tetragonal InCo2CrC (No. 123) by r2SCAN → absorptive part of the interband relative permittivity at 0.5 eV 25, absorptive part of the interband relative permittivity at 0.75 eV 25, absorptive part of the interband relative permittivity at 1 eV 16, absorptive part of the interband relative permittivity at 1.25 eV 19, absorptive part of the interband relative permittivity at 1.5 eV 20, absorptive part of the interband relative permittivity at 2 eV 17
orthorhombic InNi5Y12 (No. 71) by r2SCAN → absorptive part of the interband relative permittivity at 0.5 eV 58, absorptive part of the interband relative permittivity at 0.75 eV 42, absorptive part of the interband relative permittivity at 1 eV 38, absorptive part of the interband relative permittivity at 1.25 eV 30, absorptive part of the interband relative permittivity at 1.5 eV 26, absorptive part of the interband relative permittivity at 2 eV 17
trigonal AuNi2Te3 (No. 164) by r2SCAN → absorptive part of the interband relative permittivity at 0.5 eV 37, absorptive part of the interband relative permittivity at 0.75 eV 42, absorptive part of the interband relative permittivity at 1 eV 39, absorptive part of the interband relative permittivity at 1.25 eV 39, absorptive part of the interband relative permittivity at 1.5 eV 43, absorptive part of the interband relative permittivity at 2 eV 24
cubic Pt2Ca2O7 (No. 227) by r2SCAN → absorptive part of the interband relative permittivity at 0.5 eV 30, absorptive part of the interband relative permittivity at 0.75 eV 14, absorptive part of the interband relative permittivity at 1 eV 4.4, absorptive part of the interband relative permittivity at 1.25 eV 2.6, absorptive part of the interband relative permittivity at 1.5 eV 1.3, absorptive part of the interband relative permittivity at 2 eV 0.90
tetragonal FeMnHf2 (No. 123) by r2SCAN → absorptive part of the interband relative permittivity at 0.5 eV 39, absorptive part of the interband relative permittivity at 0.75 eV 31, absorptive part of the interband relative permittivity at 1 eV 17, absorptive part of the interband relative permittivity at 1.25 eV 14, absorptive part of the interband relative permittivity at 1.5 eV 12, absorptive part of the interband relative permittivity at 2 eV 8.8
orthorhombic ZnRh5B2 (No. 71) by r2SCAN → absorptive part of the interband relative permittivity at 3 eV 12, absorptive part of the interband relative permittivity at 5 eV 7.1
SrMg2Zn4 (I4/mmm) by r2SCAN → absorptive part of the interband relative permittivity at 0.5 eV 30, absorptive part of the interband relative permittivity at 0.75 eV 46, absorptive part of the interband relative permittivity at 1 eV 46, absorptive part of the interband relative permittivity at 1.25 eV 53, absorptive part of the interband relative permittivity at 1.5 eV 56, absorptive part of the interband relative permittivity at 2 eV 29
rhombohedral Zn2CuMg4 (No. 166) by r2SCAN → absorptive part of the interband relative permittivity at 3 eV 7.2, absorptive part of the interband relative permittivity at 5 eV 2.0
triclinic C18H16IS8 (No. 2) by r2SCAN+rVV10 → absorptive part of the interband relative permittivity at 0.5 eV 0.69, absorptive part of the interband relative permittivity at 0.75 eV 0.87, absorptive part of the interband relative permittivity at 1 eV 0.07, absorptive part of the interband relative permittivity at 1.25 eV 0.00, absorptive part of the interband relative permittivity at 1.5 eV 0.21, absorptive part of the interband relative permittivity at 2 eV 1.3
orthorhombic NiNb2B3 (No. 69) by r2SCAN → absorptive part of the interband relative permittivity at 3 eV 18, absorptive part of the interband relative permittivity at 5 eV 12
monoclinic Bi2Sn4Ba (No. 12) by r2SCAN+rVV10 → absorptive part of the interband relative permittivity at 3 eV 15, absorptive part of the interband relative permittivity at 5 eV 3.9
orthorhombic CuPtLa2Si4 (No. 38) by r2SCAN → absorptive part of the interband relative permittivity at 3 eV 12, absorptive part of the interband relative permittivity at 5 eV 7.8
Sc4Pd2CuZn (R-3m) by r2SCAN → absorptive part of the interband relative permittivity at 0.5 eV 90, absorptive part of the interband relative permittivity at 0.75 eV 22, absorptive part of the interband relative permittivity at 1 eV 10, absorptive part of the interband relative permittivity at 1.25 eV 5.8, absorptive part of the interband relative permittivity at 1.5 eV 6.3, absorptive part of the interband relative permittivity at 2 eV 5.6
tetragonal Al5IrCa (No. 123) by r2SCAN → absorptive part of the interband relative permittivity at 0.5 eV 36, absorptive part of the interband relative permittivity at 0.75 eV 35, absorptive part of the interband relative permittivity at 1 eV 26, absorptive part of the interband relative permittivity at 1.25 eV 26, absorptive part of the interband relative permittivity at 1.5 eV 24, absorptive part of the interband relative permittivity at 2 eV 30
tetragonal ZnCoMn (No. 107) by r2SCAN → absorptive part of the interband relative permittivity at 3 eV 18, absorptive part of the interband relative permittivity at 5 eV 6.8
rhombohedral Hf3N (No. 167) by r2SCAN → absorptive part of the interband relative permittivity at 0.5 eV 23, absorptive part of the interband relative permittivity at 0.75 eV 25, absorptive part of the interband relative permittivity at 1 eV 23, absorptive part of the interband relative permittivity at 1.25 eV 23, absorptive part of the interband relative permittivity at 1.5 eV 25, absorptive part of the interband relative permittivity at 2 eV 18
NbRhZn2 (F-43m) by r2SCAN → absorptive part of the interband relative permittivity at 0.5 eV 0.16, absorptive part of the interband relative permittivity at 0.75 eV 8.4, absorptive part of the interband relative permittivity at 1 eV 20, absorptive part of the interband relative permittivity at 1.25 eV 20, absorptive part of the interband relative permittivity at 1.5 eV 26, absorptive part of the interband relative permittivity at 2 eV 53
orthorhombic Ga3PdSr2 (No. 25) by r2SCAN → absorptive part of the interband relative permittivity at 0.5 eV 51, absorptive part of the interband relative permittivity at 0.75 eV 39, absorptive part of the interband relative permittivity at 1 eV 27, absorptive part of the interband relative permittivity at 1.25 eV 25, absorptive part of the interband relative permittivity at 1.5 eV 11, absorptive part of the interband relative permittivity at 2 eV 13
monoclinic GaSc6As2Se3 (No. 12) by r2SCAN → absorptive part of the interband relative permittivity at 0.5 eV 19, absorptive part of the interband relative permittivity at 0.75 eV 14, absorptive part of the interband relative permittivity at 1 eV 15, absorptive part of the interband relative permittivity at 1.25 eV 14, absorptive part of the interband relative permittivity at 1.5 eV 12, absorptive part of the interband relative permittivity at 2 eV 9.9
orthorhombic Ga2PtSrSi (No. 44) by r2SCAN → absorptive part of the interband relative permittivity at 3 eV 14, absorptive part of the interband relative permittivity at 5 eV 5.9
tetragonal Al2AgPdLa (No. 129) by r2SCAN → absorptive part of the interband relative permittivity at 0.5 eV 89, absorptive part of the interband relative permittivity at 0.75 eV 47, absorptive part of the interband relative permittivity at 1 eV 28, absorptive part of the interband relative permittivity at 1.25 eV 19, absorptive part of the interband relative permittivity at 1.5 eV 17, absorptive part of the interband relative permittivity at 2 eV 12
orthorhombic Ga5Cu6Ba3 (No. 71) by r2SCAN → absorptive part of the interband relative permittivity at 0.5 eV 90, absorptive part of the interband relative permittivity at 0.75 eV 55, absorptive part of the interband relative permittivity at 1 eV 40, absorptive part of the interband relative permittivity at 1.25 eV 28, absorptive part of the interband relative permittivity at 1.5 eV 20, absorptive part of the interband relative permittivity at 2 eV 13
monoclinic IrZr5 (No. 12) by r2SCAN → absorptive part of the interband relative permittivity at 3 eV 15, absorptive part of the interband relative permittivity at 5 eV 11
monoclinic AgMg11Ca (No. 12) by r2SCAN → absorptive part of the interband relative permittivity at 0.5 eV 140, absorptive part of the interband relative permittivity at 0.75 eV 65, absorptive part of the interband relative permittivity at 1 eV 43, absorptive part of the interband relative permittivity at 1.25 eV 34, absorptive part of the interband relative permittivity at 1.5 eV 27, absorptive part of the interband relative permittivity at 2 eV 14